Calculated properties

- PbHgSe2 in P3m1: DFT (PBEsol) cell volume (8 atoms) 264.2 Å³, volume per atom 33.02 Å³
- SnPt3 in Fm-3m: hybrid DFT (HSE06) unit-cell volume 262.7 Å³, number of atoms in the cell 16
- Hf3ScN5 in R-3m: DFT (r2SCAN) conventional cell volume (hexagonal axes, Z = 24) 2750 Å³
- NaK4At5 in R-3m: PET-MAD-S 1.6 (machine-learned potential) volume of the unit cell (hexagonal axes) 1421 Å³, number of formula units Z 3, volume per atom 47.36 Å³
- BiFrCl6 in R-3: PET-MAD-S 1.6 (machine-learned potential) cell volume (hexagonal axes) 755.8 Å³, number of formula units Z 3, volume per atom 31.49 Å³
- TiTa4C2N3 in P3m1: DFT (r2SCAN) unit cell volume 108.8 Å³, number of atoms in the cell 10
- FeCuI2Br2 in P1: r²SCAN+U+rVV10 conventional cell volume (6 atoms) 189.3 Å³
- Al4Zr8C11 in R-3m: DFT (r2SCAN) unit cell volume (hexagonal axes, Z = 3) 867.3 Å³
- NiCo3LuB in P6/mmm: r²SCAN+rVV10 conventional cell volume 140.9 Å³, number of atoms in the cell 12
- chalcopyrite copper indium sulfide in I-42d: hybrid DFT (HSE06) unit-cell volume (Z = 4) 345.0 Å³, volume per atom 21.56 Å³
- CaGe2Al2 in P4/nmm: DFT (r2SCAN) unit cell volume (Z = 2) 210.1 Å³
- Sn3Sb2Se6 in P-31m: DFT (r2SCAN) volume of the conventional unit cell (Z = 1) 319.2 Å³, volume per atom 29.02 Å³
- SnSiGe2 in P3m1: PET-MAD-S 1.6 (machine-learned potential) conventional cell volume 101.0 Å³, number of formula units Z 1
- C15 LaRh2 in Fd-3m: DFT (r2SCAN) conventional cell volume (24 atoms) 447.9 Å³
- fluorite-type MgF2 in Fm-3m: optB88-vdW unit cell volume (12 atoms) 123.9 Å³
- Al3Ru4Ge in P4/mmm: DFT (PBEsol) volume of the conventional unit cell (8 atoms) 105.8 Å³, volume per atom 13.23 Å³